Computed values

Q: What does PET-OMAD-S (machine-learned potential) give for CdSn4Te5 in I4/m?
A: The Hill-averaged shear modulus GH is 20.24 GPa, the polycrystalline Young's modulus (Hill) is 52.40 GPa, the C11 is 92.49 GPa, the C12 is 28.53 GPa, the C13 is 7.88 GPa and the C33 is 109.5 GPa.

Q: What does vdW-DF-cx give for Ti3GeO8 in Pmmm?
A: The ΔEf is -3.03 eV/atom.